DFT results

Mg$_3$Se$_2$S [Cc] / r2SCAN+rVV10 / energy above hull 39 meV/atom / cohesive energy 3.83 eV/atom / density 2.93 g/cm³